First-principles data

Within DFT-r2SCAN, Ti5In3 (#65) is found to have a lowest zone-centre optic mode frequency (negative when imaginary) of 91.04 cm-1.
Zn4LaCd (P4/mmm) was studied in DFT-PBEsol, where its lowest zone-centre optic mode frequency (negative when imaginary) equals 53.72 cm-1.
Y3As2Bi (#164) (under biaxial strain of -0.8% in the (0001) plane) was studied in DFT-HSE06, where its lowest zone-centre optic mode frequency (negative when imaginary) equals 82.97 cm-1.
Within r2SCAN+D3(BJ), ZrSn2S3Se3 (#156) (under biaxial strain of -0.5% in the (0001) plane) is found to have a lowest zone-centre optic mode frequency (negative when imaginary) of 19.46 cm-1.
CoP2O6 (P-31m) was studied in DFT-r2SCAN (remark: not the ground state), where its lowest zone-centre optic mode frequency (negative when imaginary) equals 213.6 cm-1.
chromium tetraboride (#71) (under biaxial strain of +0.8% in the (001) plane) was studied in DFT-r2SCAN, where its lowest zone-centre optic mode frequency (negative when imaginary) equals 362.6 cm-1.
Al2BiSe (#166) was studied in DFT-r2SCAN, where its lowest zone-centre optic mode frequency (negative when imaginary) equals 52.41 cm-1.
Within DFT-PBEsol, ordered Zr1.5Ti1.5C2 (#5) is found to have a lowest zone-centre optic mode frequency (negative when imaginary) of 157.5 cm-1, a dimensionless electron–phonon coupling λ_el-ph of 0.436 and an average distance an electron travels between collisions at 300 K of 2.991 nm.
germanium carbide (#187) (under biaxial strain of -1% in the (0001) plane) was studied in DFT-PBEsol, where its lowest zone-centre optic mode frequency (negative when imaginary) equals 95.47 cm-1.
Within DFT-PBEsol, SrMnIrP2 (#119) is found to have a lowest zone-centre optic mode frequency (negative when imaginary) of 102.8 cm-1.
Within DFT-PBEsol, HgNi (#221) (under biaxial strain of -2.25% in the (001) plane) is found to have a lowest zone-centre optic mode frequency (negative when imaginary) of 179.2 cm-1.
Within DFT-r2SCAN, Au2HgSiS3Se (Cm) is found to have a lowest zone-centre optic mode frequency (negative when imaginary) of 17.18 cm-1.
Within DFT-PBEsol, CaTl2I4 (#12) (uniaxial [010] strain of -1.2%) is found to have a lowest zone-centre optic mode frequency (negative when imaginary) of 23.26 cm-1, a relative permittivity ε_r (electronic contribution, averaged over directions) of 4.982 and a zero-frequency electronic refractive index (directional average) of 2.232.
Within DFT-HSE06, La3Tl2Ga (#164) is found to have a lowest zone-centre optic mode frequency (negative when imaginary) of 50.35 cm-1.
CaAuP (P63/mmc) was studied in DFT-PBEsol, where its lowest zone-centre optic mode frequency (negative when imaginary) equals 59.39 cm-1.
Pb4ZnCuO6 (#12) was studied in DFT-PBEsol, where its lowest zone-centre optic mode frequency (negative when imaginary) equals -140.7 cm-1.
ZrTi2B2 (#139) was studied in SevenNet-0 (machine-learned potential), where its lowest zone-centre optic mode frequency (negative when imaginary) equals 155.2 cm-1.
CoNiCuSn2 (#156) (under biaxial strain of +1% in the (11-20) plane) was studied in DFT-PBEsol, where its lowest zone-centre optic mode frequency (negative when imaginary) equals 104.2 cm-1.
Pd2Ag3 (C2/m) was studied in EAM (force field), where its lowest zone-centre optic mode frequency (negative when imaginary) equals 108.8 cm-1.
Within MACE-MPA-0 (machine-learned potential), CaLi4P2 (#166) is found to have a lowest zone-centre optic mode frequency (negative when imaginary) of 130.8 cm-1.
Within GFN1-xTB (tight binding), Ga2Al3As5 (Cm) is found to have a lowest zone-centre optic mode frequency (negative when imaginary) of 54.20 cm-1.
Within DFT-PBEsol, lonsdaleite elemental silicon (under biaxial strain of +2% in the (11-20) plane) is found to have a lowest zone-centre optic mode frequency (negative when imaginary) of 101.5 cm-1.
Al6AsP2Sb3 (#12) was studied in PET-OMAD-S (machine-learned potential), where its lowest zone-centre optic mode frequency (negative when imaginary) equals 69.35 cm-1.
TiAu4 (#87) (under biaxial strain of +1.6% in the (110) plane) was studied in DFT-r2SCAN, where its lowest zone-centre optic mode frequency (negative when imaginary) equals 64.03 cm-1.
orthorhombic lanthanum indium oxide (uniaxial [100] strain of -1.5%) was studied in DFT-r2SCAN, where its lowest zone-centre optic mode frequency (negative when imaginary) equals 74.53 cm-1, its relative permittivity ε_r (electronic contribution, averaged over directions) equals 4.472 and its zero-frequency electronic refractive index (directional average) equals 2.115.
Ga2Se2Te (#166) was studied in rVV10, where its lowest zone-centre optic mode frequency (negative when imaginary) equals -47.37 cm-1.
Within SG4, cubic gallium(III) arsenide (+3.6% strain along the [111] axis, no transverse cell relaxation) is found to have a lowest zone-centre optic mode frequency (negative when imaginary) of 245.2 cm-1.
Within SevenNet-l3i5 (machine-learned potential), ScInTa2O8 (#3) is found to have a lowest zone-centre optic mode frequency (negative when imaginary) of 101.5 cm-1.
Within DFT-PBEsol, Ge5Si (#4) is found to have a lowest zone-centre optic mode frequency (negative when imaginary) of 51.87 cm-1.
Within PBEsol+D3, Ag3SF (#146) is found to have a lowest zone-centre optic mode frequency (negative when imaginary) of 69.38 cm-1.
YCoAl5 (#123) (uniaxial [100] strain of +3%) was studied in DFT-r2SCAN, where its lowest zone-centre optic mode frequency (negative when imaginary) equals 150.2 cm-1.
Sc3Pd2Zn (P4/mmm) was studied in PET-OMat-S (machine-learned potential), where its lowest zone-centre optic mode frequency (negative when imaginary) equals 81.64 cm-1.